Calculated properties

1. Cd3GeTe4 (space group Pm-3m): DFT (r2SCAN) unit-cell volume 222.1 Å³, number of atoms in the cell 8
2. VCoCs2Cl6 (space group Pmma): DFT (r2SCAN) conventional cell volume 550.4 Å³, number of formula units Z 2, volume per atom 27.52 Å³
3. Zr2Ag (space group I4/mmm): PET-OMAD-S (machine-learned potential) volume of the unit cell 123.3 Å³, number of formula units Z 2, volume per atom 20.54 Å³
4. La7Mg5Hf3TaO24 (space group P1): revTPSS cell volume V 518.8 Å³, number of atoms in the cell 40
5. B2 ZnCu: DFT (r2SCAN) cell volume V 25.00 Å³, number of formula units Z 1
6. GdRh2 (space group Fd-3m): HSEsol unit cell volume 411.4 Å³, number of formula units Z 8
7. SrAsP2 (space group P-1): DFT (r2SCAN) unit cell volume 189.8 Å³, number of formula units Z 2
8. BaPtSe (space group P63/mmc): DFT (r2SCAN) cell volume 154.6 Å³, number of formula units Z 2, volume per atom 25.76 Å³
9. ScAgS2 (space group P-421m): DFT-PBEsol unit cell volume 148.1 Å³, number of atoms in the cell 8
10. Ir2Mo3Nb3 (space group R32): DFT (r2SCAN) unit cell volume (hexagonal axes, Z = 3) 388.1 Å³
11. TiNb7 (space group I4/mmm): PET-OMAD-S (machine-learned potential) unit cell volume (Z = 2) 278.0 Å³
12. Hf3MnCo2 (space group P-3m1): DFT-PBEsol unit cell volume (12 atoms) 182.2 Å³, volume per atom 15.18 Å³
13. LaInOSe2 (space group Aem2): DFT (r2SCAN) cell volume (Z = 4) 463.6 Å³, volume per atom 23.18 Å³
14. SrGaH5 (space group F-43m): DFT (LDA) unit-cell volume (Z = 4) 273.2 Å³
15. Sr2SbNO3 (space group Cmcm): DFT-PBEsol volume of the conventional unit cell 409.0 Å³, number of formula units Z 4
16. Ca3AgIn3 (space group C2/m): DFT (r2SCAN) volume of the conventional unit cell 787.1 Å³, number of formula units Z 4, volume per atom 28.11 Å³
17. ordered In0.75Al0.25P0.875As0.125 (space group P3m1): GFN1-xTB (tight binding) cell volume V (16 atoms) 402.7 Å³
18. Hf2O (space group P42/mnm): HISS conventional cell volume 92.34 Å³, number of atoms in the cell 6
19. Ru2LaSb2 (space group I4/mmm): DFT (r2SCAN) conventional cell volume (Z = 2) 220.2 Å³
20. BiLiTe2 (space group I41/amd): r2SCAN+rVV10 cell volume V (Z = 4) 473.1 Å³
21. SnMnAg2Se4 (space group Pmn21): r2SCAN+rVV10 conventional cell volume (Z = 2) 424.6 Å³
22. SnBiTlS3 (space group P21/m): r2SCAN+rVV10 volume of the unit cell (12 atoms) 311.5 Å³
23. CaCd2Sb2 (space group P-3m1): DFT (r2SCAN) unit cell volume (Z = 1) 144.7 Å³
24. GdI2 (space group R3m): r2SCAN+rVV10 cell volume (hexagonal axes) 328.1 Å³, number of atoms in the cell 9